{"compound": "SrPt3Al2", "space_group": "P6/mmm", "method": "PBEsol + SOC", "(1/ρ)(dρ/dT) at room temperature [% per K]": 0.36, "ρ(77 K) [μΩ·cm]": 2.5, "8 nm wire resistivity at room temperature along the best of three axes [μΩ·cm]": 10, "current-weighted carrier mean free path ℓ (300 K) [nm]": 16, "τ_Drude (300 K) [fs]": 15, "electronic thermal conductivity from the Wiedemann–Franz law at room temperature [W/mK]": 56}
{"compound": "LaRh2Zn4", "space_group": "P42/mnm", "method": "r2SCAN meta-GGA", "(1/ρ)(dρ/dT) at room temperature [% per K]": 0.35, "ρ(77 K) [μΩ·cm]": 4.1, "8 nm wire resistivity at room temperature along the best of three axes [μΩ·cm]": 25, "current-weighted carrier mean free path ℓ (300 K) [nm]": 8.0, "τ_Drude (300 K) [fs]": 11, "electronic thermal conductivity from the Wiedemann–Franz law at room temperature [W/mK]": 36}
{"compound": "Dy2Pd2In", "space_group": "P4/mbm", "method": "r2SCAN meta-GGA", "(1/ρ)(dρ/dT) at room temperature [% per K]": 0.34, "ρ(77 K) [μΩ·cm]": 7.3, "8 nm wire resistivity at room temperature along the best of three axes [μΩ·cm]": 37, "current-weighted carrier mean free path ℓ (300 K) [nm]": 6.2, "τ_Drude (300 K) [fs]": 10, "electronic thermal conductivity from the Wiedemann–Franz law at room temperature [W/mK]": 21}
{"compound": "Nb5B6", "space_group": "Cmmm", "method": "r2SCAN meta-GGA", "(1/ρ)(dρ/dT) at room temperature [% per K]": 0.46, "ρ(77 K) [μΩ·cm]": 0.81, "8 nm wire resistivity at room temperature along the best of three axes [μΩ·cm]": 24, "current-weighted carrier mean free path ℓ (300 K) [nm]": 11, "τ_Drude (300 K) [fs]": 15, "electronic thermal conductivity from the Wiedemann–Franz law at room temperature [W/mK]": 59}
{"compound": "hexagonal zirconium monophosphide", "space_group": "P63/mmc", "method": "r2SCAN meta-GGA", "(1/ρ)(dρ/dT) at room temperature [% per K]": 0.39, "ρ(77 K) [μΩ·cm]": 3.5, "8 nm wire resistivity at room temperature along the best of three axes [μΩ·cm]": 47, "current-weighted carrier mean free path ℓ (300 K) [nm]": 9.1, "τ_Drude (300 K) [fs]": 16, "electronic thermal conductivity from the Wiedemann–Franz law at room temperature [W/mK]": 25}
{"compound": "LaNi2Ga5", "space_group": "Immm", "method": "r2SCAN meta-GGA", "(1/ρ)(dρ/dT) at room temperature [% per K]": 0.35, "ρ(77 K) [μΩ·cm]": 2.9, "8 nm wire resistivity at room temperature along the best of three axes [μΩ·cm]": 30, "current-weighted carrier mean free path ℓ (300 K) [nm]": 10, "τ_Drude (300 K) [fs]": 12, "electronic thermal conductivity from the Wiedemann–Franz law at room temperature [W/mK]": 46}
{"compound": "HfNiAu", "space_group": "I4mm", "method": "r2SCAN meta-GGA", "(1/ρ)(dρ/dT) at room temperature [% per K]": 0.35, "ρ(77 K) [μΩ·cm]": 2.5, "8 nm wire resistivity at room temperature along the best of three axes [μΩ·cm]": 24, "current-weighted carrier mean free path ℓ (300 K) [nm]": 12, "τ_Drude (300 K) [fs]": 18, "electronic thermal conductivity from the Wiedemann–Franz law at room temperature [W/mK]": 53}
{"compound": "LaRh2Sn2", "space_group": "P4/nmm", "method": "r2SCAN meta-GGA", "(1/ρ)(dρ/dT) at room temperature [% per K]": 0.34, "ρ(77 K) [μΩ·cm]": 8.6, "8 nm wire resistivity at room temperature along the best of three axes [μΩ·cm]": 42, "current-weighted carrier mean free path ℓ (300 K) [nm]": 3.8, "τ_Drude (300 K) [fs]": 7.5, "electronic thermal conductivity from the Wiedemann–Franz law at room temperature [W/mK]": 18}
{"compound": "SrMg2 Laves phase", "method": "r2SCAN meta-GGA", "(1/ρ)(dρ/dT) at room temperature [% per K]": 0.36, "ρ(77 K) [μΩ·cm]": 3.7, "current-weighted carrier mean free path ℓ (300 K) [nm]": 10, "τ_Drude (300 K) [fs]": 17, "electronic thermal conductivity from the Wiedemann–Franz law at room temperature [W/mK]": 32, "plasma energy ħω_p [eV]": 3.6}
{"compound": "Sc5MgZn6", "space_group": "Immm", "method": "r2SCAN meta-GGA", "(1/ρ)(dρ/dT) at room temperature [% per K]": 0.36, "ρ(77 K) [μΩ·cm]": 5.5, "8 nm wire resistivity at room temperature along the best of three axes [μΩ·cm]": 45, "current-weighted carrier mean free path ℓ (300 K) [nm]": 5.2, "τ_Drude (300 K) [fs]": 12, "electronic thermal conductivity from the Wiedemann–Franz law at room temperature [W/mK]": 22}
{"compound": "SrAuIn2Ge", "space_group": "I4mm", "method": "PBEsol + SOC", "(1/ρ)(dρ/dT) at room temperature [% per K]": 0.34, "ρ(77 K) [μΩ·cm]": 4.0, "8 nm wire resistivity at room temperature along the best of three axes [μΩ·cm]": 32, "current-weighted carrier mean free path ℓ (300 K) [nm]": 13, "τ_Drude (300 K) [fs]": 13, "electronic thermal conductivity from the Wiedemann–Franz law at room temperature [W/mK]": 38}
{"compound": "NiAs-type PtSn", "method": "r2SCAN meta-GGA", "(1/ρ)(dρ/dT) at room temperature [% per K]": 0.35, "ρ(77 K) [μΩ·cm]": 1.6, "8 nm wire resistivity at room temperature along the best of three axes [μΩ·cm]": 16, "current-weighted carrier mean free path ℓ (300 K) [nm]": 14, "τ_Drude (300 K) [fs]": 12, "electronic thermal conductivity from the Wiedemann–Franz law at room temperature [W/mK]": 96}
{"compound": "A15 Nb3Pt", "space_group": "Pm-3n", "method": "PBEsol + SOC", "(1/ρ)(dρ/dT) at room temperature [% per K]": 0.35, "ρ(77 K) [μΩ·cm]": 50, "8 nm wire resistivity at room temperature along the best of three axes [μΩ·cm]": 300, "current-weighted carrier mean free path ℓ (300 K) [nm]": 0.78, "τ_Drude (300 K) [fs]": 3.2, "electronic thermal conductivity from the Wiedemann–Franz law at room temperature [W/mK]": 2.6}
{"compound": "CaPdZnSi2", "space_group": "I-4m2", "method": "r2SCAN meta-GGA", "(1/ρ)(dρ/dT) at room temperature [% per K]": 0.38, "ρ(77 K) [μΩ·cm]": 1.6, "8 nm wire resistivity at room temperature along the best of three axes [μΩ·cm]": 25, "current-weighted carrier mean free path ℓ (300 K) [nm]": 14, "τ_Drude (300 K) [fs]": 16, "electronic thermal conductivity from the Wiedemann–Franz law at room temperature [W/mK]": 65}
{"compound": "zeta-Fe2N-type tungsten semicarbide", "method": "PBEsol + SOC", "(1/ρ)(dρ/dT) at room temperature [% per K]": 0.38, "ρ(77 K) [μΩ·cm]": 6.4, "8 nm wire resistivity at room temperature along the best of three axes [μΩ·cm]": 47, "current-weighted carrier mean free path ℓ (300 K) [nm]": 3.5, "τ_Drude (300 K) [fs]": 6.6, "electronic thermal conductivity from the Wiedemann–Franz law at room temperature [W/mK]": 18}
{"compound": "ZrAuGa", "space_group": "P-6m2", "method": "r2SCAN meta-GGA", "(1/ρ)(dρ/dT) at room temperature [% per K]": 0.35, "ρ(77 K) [μΩ·cm]": 10, "8 nm wire resistivity at room temperature along the best of three axes [μΩ·cm]": 100, "current-weighted carrier mean free path ℓ (300 K) [nm]": 15, "τ_Drude (300 K) [fs]": 18, "electronic thermal conductivity from the Wiedemann–Franz law at room temperature [W/mK]": 13}